Calculated properties

At the r²SCAN level, Ag₂BaGeS₄ (space group I4̄2m, No. 121) shows a unit cell volume (Z = 2) of 379.7 Å³ and a volume per atom of 23.73 Å³.

According to PET-MAD-S 1.6 (machine-learned potential), Ca3La3As2PS3 (space group Cm) has a unit-cell volume (Z = 2) of 636.6 Å³.

According to PBEsol, Al₅Zr₂Ge (space group Cmmm, No. 65) has a volume of the unit cell (16 atoms) of 273.9 Å³.

At the r2SCAN+SOC level, PbTi₁₀Si (space group C2/m, No. 12) shows a unit cell volume (Z = 2) of 411.4 Å³.

At the r2SCAN+U level, Bi5CoFe4O15 (space group P1) shows a unit-cell volume (Z = 2) of 623.0 Å³ and a volume per atom of 12.46 Å³.

According to PET-OMat-S (machine-learned potential), CuPdNi₂Mn₂ (space group P4/mmm, No. 123) has a cell volume V of 76.74 Å³ and a number of atoms in the cell of 6.

At the revPBE+D3 level, IrEuGe₃ (space group I4mm, No. 107) shows a unit cell volume (10 atoms) of 191.5 Å³.

According to HSE06+D3, Na3AlF6 (space group P21/c) has a unit-cell volume of 226.6 Å³, a number of atoms in the cell of 20 and a volume per atom of 11.33 Å³.

According to Stillinger-Weber (force field), zinc-blende CdTe (space group F-43m) has a unit-cell volume (Z = 4) of 271.9 Å³ and a volume per atom of 33.98 Å³.

At the BLYP level, GaDy₄SbS₉ (space group Aea2, No. 41) shows a unit-cell volume (120 atoms) of 2872 Å³ and a volume per atom of 23.93 Å³.

At the r2SCAN+rVV10 level, PtBa₂S₃ (space group Immm, No. 71) shows a cell volume (12 atoms) of 319.9 Å³.

According to r²SCAN, Ni₆Pd₂GeSi₇ (space group Pm, No. 6) has a cell volume V of 205.3 Å³, a number of formula units Z of 1 and a volume per atom of 12.83 Å³.